Computed values

[GFN1-xTB (tight binding)] WNb2S4Se2 (P3m1) (remark: doubtful: it relaxed to a cell whose proportions differ from the given one's by over 8%): volume of the unit cell = 156.8 Å³, number of formula units Z = 1
[r²SCANh] sodium tetrathiotantalate (P-42_1c, no. 114): volume of the unit cell (16 atoms) = 369.9 Å³
[r²SCAN+U] Rb2HgMnF6 (Fm-3m): volume of the unit cell = 672.8 Å³, number of formula units Z = 4, volume per atom = 16.82 Å³
[DFT-PBE] Ga2AlAsSb2 (Imm2, no. 44): volume of the unit cell = 333.7 Å³, number of atoms in the cell = 12, volume per atom = 27.81 Å³
[DFT-r2SCAN] MgRu2O5 (Cm, no. 8): volume of the unit cell (Z = 2) = 189.1 Å³
[DFT-r2SCAN] In3Y2SbTe6 (Cm, no. 8): volume of the unit cell = 840.0 Å³, number of formula units Z = 2
[DFT-PBE] fcc nickel: volume of the unit cell = 43.56 Å³, number of atoms in the cell = 4
[r²SCAN+D3(BJ)] BaMgAgGe2 (I-4m2, no. 119): volume of the unit cell = 231.5 Å³, number of atoms in the cell = 10
[DFT-r2SCAN] Ta5W4Al (P4/mmm, no. 123): volume of the unit cell = 167.8 Å³, number of formula units Z = 1, volume per atom = 16.78 Å³
[DFT-HSE06] VAgZn2 (P4/mmm, no. 123): volume of the unit cell = 59.07 Å³, number of formula units Z = 1, volume per atom = 14.77 Å³
[DFT-r2SCAN] Pd7In3 (C2/m): volume of the unit cell = 325.6 Å³, number of formula units Z = 2, volume per atom = 16.28 Å³
[DFT-PBEsol] TiCoNiCu (P4mm, no. 99): volume of the unit cell = 46.73 Å³, number of formula units Z = 1
[r²SCAN+rVV10] LiMgPtSn (F-43m, no. 216): volume of the unit cell = 264.2 Å³, number of atoms in the cell = 16, volume per atom = 16.51 Å³
[DFT-r2SCAN] Ni4SnAs3 (Cmcm, no. 63): volume of the unit cell = 472.6 Å³, number of formula units Z = 4
[r²SCAN+rVV10] Cu2HgSnSe4 (P-42m, no. 111): volume of the unit cell = 194.6 Å³, number of formula units Z = 1
[DFT-PBE] PtPdGe2 (Pmc2_1, no. 26): volume of the unit cell = 134.0 Å³, number of formula units Z = 2